[DFT-r2SCAN] HfZr2N4 (Cmcm, #63): number of 5d electrons per hafnium atom in filled states = 2.0, Hf 5d-band center vs. VBM (occupied states) = -3.32 eV, number of 4d electrons per zirconium atom in filled states = 2.0, Zr 4d-band center vs. VBM (occupied states) = -3.41 eV, number of 2p electrons per nitrogen atom in filled states = 4.2, N 2p-band center vs. VBM (occupied states) = -2.80 eV
[DFT-r2SCAN] La2Ag3In4Ga (P-4m2, #115): number of 5s electrons per indium atom in filled states = 1.2, occupied In 5s band center relative to the Fermi level = -5.75 eV, number of 5p electrons per indium atom in filled states = 2.3, occupied In 5p band center relative to the Fermi level = -2.50 eV, number of 4s electrons per gallium atom in filled states = 1.1, occupied Ga 4s band center relative to the Fermi level = -6.52 eV
[DFT-r2SCAN] Sr2YOsO6 (P21/c, #14): number of 4d electrons per yttrium atom in filled states = 1.3, Y 4d-band center vs. VBM (occupied states) = -3.96 eV, number of 5d electrons per osmium atom in filled states = 5.2, Os 5d-band center vs. VBM (occupied states) = -4.49 eV, number of 2p electrons per oxygen atom in filled states = 5.1, O 2p-band center vs. VBM (occupied states) = -3.49 eV
[DFT-r2SCAN] Y10Sn3Sb3 (P-62m, #189): number of 4d electrons per yttrium atom in filled states = 2.1, occupied Y 4d band center relative to the Fermi level = -1.87 eV, number of 5s electrons per tin atom in filled states = 1.3, occupied Sn 5s band center relative to the Fermi level = -7.67 eV, number of 5p electrons per tin atom in filled states = 3.2, occupied Sn 5p band center relative to the Fermi level = -2.23 eV
[r2SCAN+rVV10] C14H12MnN2O4S (P-1, #2): number of 2p electrons per carbon atom in filled states = 2.6, C 2p-band center vs. VBM (occupied states) = -6.16 eV, number of 2p electrons per oxygen atom in filled states = 4.8, O 2p-band center vs. VBM (occupied states) = -4.40 eV, number of 3p electrons per sulfur atom in filled states = 3.9, S 3p-band center vs. VBM (occupied states) = -3.10 eV
[DFT-r2SCAN] HfZr2TiN4 (P2/m, #10): number of 5d electrons per hafnium atom in filled states = 2.3, occupied Hf 5d band center relative to the Fermi level = -4.95 eV, number of 4d electrons per zirconium atom in filled states = 2.5, occupied Zr 4d band center relative to the Fermi level = -4.32 eV, number of 3d electrons per titanium atom in filled states = 2.5, occupied Ti 3d band center relative to the Fermi level = -3.54 eV
[r2SCAN+rVV10] InIrSe3 (C2/m): number of 5s electrons per indium atom in filled states = 1.1, In 5s-band center vs. VBM (occupied states) = -5.63 eV, number of 5p electrons per indium atom in filled states = 1.5, number of 5d electrons per iridium atom in filled states = 7.7, Ir 5d-band center vs. VBM (occupied states) = -2.73 eV, number of 4p electrons per selenium atom in filled states = 4.4
[DFT-r2SCAN] Pt7SnP2 (I4/mmm, #139): number of 3p electrons per phosphorus atom in filled states = 3.5, occupied P 3p band center relative to the Fermi level = -6.67 eV
[DFT-r2SCAN] Y3InGe2 (Pnma): number of 4d electrons per yttrium atom in filled states = 2.1, occupied Y 4d band center relative to the Fermi level = -1.89 eV, number of 5s electrons per indium atom in filled states = 1.0, occupied In 5s band center relative to the Fermi level = -6.54 eV, number of 5p electrons per indium atom in filled states = 2.2, occupied In 5p band center relative to the Fermi level = -3.23 eV
[DFT-r2SCAN] AgUO2(AsO4) (P-1, #2): number of 4d electrons per silver atom in filled states = 9.9, Ag 4d-band center vs. VBM (occupied states) = -1.05 eV, number of 6d electrons per uranium atom in filled states = 1.7, U 6d-band center vs. VBM (occupied states) = -4.09 eV, number of 5f electrons per uranium atom in filled states = 2.6, U 5f-band center vs. VBM (occupied states) = -2.45 eV
[r2SCAN+rVV10] C8H16CuF6N4O4V (P2/c): number of 2p electrons per nitrogen atom in filled states = 3.2, N 2p-band center vs. VBM (occupied states) = -5.56 eV, number of 1s electrons per hydrogen atom in filled states = 0.5, H 1s-band center vs. VBM (occupied states) = -6.82 eV, number of 3d electrons per copper atom in filled states = 9.3, Cu 3d-band center vs. VBM (occupied states) = -2.80 eV
[r2SCAN+rVV10] RbSnF3 (Pmmn): number of 2p electrons per fluorine atom in filled states = 5.7, F 2p-band center vs. VBM (occupied states) = -3.39 eV
[DFT-r2SCAN] BiCuNiSe3 (P212121, #19): number of 6s electrons per bismuth atom in filled states = 1.9, Bi 6s-band center vs. VBM (occupied states) = -10.86 eV, number of 6p electrons per bismuth atom in filled states = 2.5, number of 3d electrons per copper atom in filled states = 9.7, Cu 3d-band center vs. VBM (occupied states) = -2.16 eV, number of 3d electrons per nickel atom in filled states = 8.8
[r2SCAN+rVV10] C12H14Cr2N2O7 (P21, #4): number of 2p electrons per nitrogen atom in filled states = 3.1, N 2p-band center vs. VBM (occupied states) = -6.35 eV, number of 1s electrons per hydrogen atom in filled states = 0.7, H 1s-band center vs. VBM (occupied states) = -5.44 eV, number of 3d electrons per chromium atom in filled states = 3.9, Cr 3d-band center vs. VBM (occupied states) = -3.28 eV
[DFT-r2SCAN] Ba2Pd4Ge3As (P-4m2, #115): number of 5p electrons per barium atom in filled states = 6.0, occupied Ba 5p band center relative to the Fermi level = -13.28 eV, number of 4d electrons per palladium atom in filled states = 9.3, occupied Pd 4d band center relative to the Fermi level = -3.32 eV, number of 4s electrons per germanium atom in filled states = 1.6, occupied Ge 4s band center relative to the Fermi level = -8.48 eV
[r2SCAN+rVV10] GaHf2Te4 (C2/m, #12): number of 4s electrons per gallium atom in filled states = 1.9, occupied Ga 4s band center relative to the Fermi level = -4.69 eV, number of 4p electrons per gallium atom in filled states = 1.3, number of 5d electrons per hafnium atom in filled states = 2.9, number of 5s electrons per tellurium atom in filled states = 1.7, occupied Te 5s band center relative to the Fermi level = -11.81 eV
[r2SCAN+rVV10] KNaSe3 (Cmc21, #36): number of 3p electrons per potassium atom in filled states = 6.0, K 3p-band center vs. VBM (occupied states) = -13.51 eV, number of 4p electrons per selenium atom in filled states = 4.5, Se 4p-band center vs. VBM (occupied states) = -2.34 eV
[r2SCAN+rVV10] C14H8O4 (P21/c): number of 2p electrons per carbon atom in filled states = 2.6, C 2p-band center vs. VBM (occupied states) = -4.93 eV, number of 1s electrons per hydrogen atom in filled states = 0.6, H 1s-band center vs. VBM (occupied states) = -5.99 eV, number of 2p electrons per oxygen atom in filled states = 4.6, O 2p-band center vs. VBM (occupied states) = -4.10 eV
[r2SCAN+rVV10] C9H10ClNO (P-1, #2): number of 2p electrons per carbon atom in filled states = 2.8, C 2p-band center vs. VBM (occupied states) = -5.58 eV, number of 1s electrons per hydrogen atom in filled states = 0.6, H 1s-band center vs. VBM (occupied states) = -6.19 eV, number of 2p electrons per oxygen atom in filled states = 4.7, O 2p-band center vs. VBM (occupied states) = -3.14 eV
[DFT-r2SCAN] cubic perovskite RbHgF3 (Pm-3m, #221): number of 4p electrons per rubidium atom in filled states = 6.0, Rb 4p-band center vs. VBM (occupied states) = -9.24 eV, number of 5d electrons per mercury atom in filled states = 9.9, Hg 5d-band center vs. VBM (occupied states) = -4.49 eV, number of 2p electrons per fluorine atom in filled states = 5.8, F 2p-band center vs. VBM (occupied states) = -3.01 eV
[DFT-r2SCAN] La4Co2Ni (I-42d, #122): number of 3d electrons per nickel atom in filled states = 8.9, occupied Ni 3d band center relative to the Fermi level = -1.87 eV
[DFT-r2SCAN] CaAu8Al4 (I4/mmm): number of 5d electrons per gold atom in filled states = 9.7, occupied Au 5d band center relative to the Fermi level = -5.12 eV, number of 3p electrons per aluminum atom in filled states = 2.6, occupied Al 3p band center relative to the Fermi level = -4.38 eV
[DFT-r2SCAN] GdAgP4O12 (P21/c, #14): number of 3p electrons per phosphorus atom in filled states = 1.1, P 3p-band center vs. VBM (occupied states) = -6.51 eV, number of 2p electrons per oxygen atom in filled states = 4.9, O 2p-band center vs. VBM (occupied states) = -3.91 eV
[DFT-r2SCAN] Y3MgIn2 (P4/mmm, #123): number of 4d electrons per yttrium atom in filled states = 2.2, occupied Y 4d band center relative to the Fermi level = -1.56 eV, number of 5s electrons per indium atom in filled states = 1.2, occupied In 5s band center relative to the Fermi level = -5.82 eV, number of 5p electrons per indium atom in filled states = 2.4, occupied In 5p band center relative to the Fermi level = -2.02 eV
[r2SCAN+rVV10] Ca3CdCl8 (R-3m, #166): number of 4d electrons per cadmium atom in filled states = 10, Cd 4d-band center vs. VBM (occupied states) = -6.36 eV, number of 3p electrons per chlorine atom in filled states = 5.7, Cl 3p-band center vs. VBM (occupied states) = -1.27 eV
[r2SCAN+U] Ca2BiCrO6 (P21/m): number of 2p electrons per oxygen atom in filled states = 5.1, O 2p-band center vs. VBM (occupied states) = -2.84 eV
[r2SCAN+rVV10] Ca2SnGeSe4 (P2/m, #10): number of 4p electrons per selenium atom in filled states = 4.9, Se 4p-band center vs. VBM (occupied states) = -2.82 eV
[r2SCAN+rVV10] C12H18Br6 (P-1, #2): number of 2p electrons per carbon atom in filled states = 3.1, number of 1s electrons per hydrogen atom in filled states = 0.7, H 1s-band center vs. VBM (occupied states) = -4.77 eV, number of 4p electrons per bromine atom in filled states = 5.2, Br 4p-band center vs. VBM (occupied states) = -1.19 eV
[r2SCAN+rVV10] cadmium tetrabromoaluminate (C2/m, #12): number of 4d electrons per cadmium atom in filled states = 10, Cd 4d-band center vs. VBM (occupied states) = -7.37 eV, number of 3p electrons per aluminum atom in filled states = 1.6, number of 4p electrons per bromine atom in filled states = 5.4, Br 4p-band center vs. VBM (occupied states) = -1.55 eV
[DFT-r2SCAN] Zr2NiPdAu2In2 (P-4m2, #115): number of 5d electrons per gold atom in filled states = 9.5, occupied Au 5d band center relative to the Fermi level = -5.48 eV, number of 5s electrons per indium atom in filled states = 1.2, occupied In 5s band center relative to the Fermi level = -6.60 eV, number of 5p electrons per indium atom in filled states = 2.6, occupied In 5p band center relative to the Fermi level = -3.35 eV
[DFT-r2SCAN] Y5Ag2In4 (Pbam): number of 4d electrons per yttrium atom in filled states = 2.1, occupied Y 4d band center relative to the Fermi level = -1.98 eV, number of 4d electrons per silver atom in filled states = 9.7, occupied Ag 4d band center relative to the Fermi level = -5.59 eV, number of 5s electrons per indium atom in filled states = 1.2, occupied In 5s band center relative to the Fermi level = -5.78 eV
[DFT-r2SCAN] HfGeSi (Cmcm, #63): number of 5d electrons per hafnium atom in filled states = 3.3, occupied Hf 5d band center relative to the Fermi level = -3.40 eV, number of 4s electrons per germanium atom in filled states = 1.3, occupied Ge 4s band center relative to the Fermi level = -9.59 eV, number of 4p electrons per germanium atom in filled states = 2.7, occupied Ge 4p band center relative to the Fermi level = -4.24 eV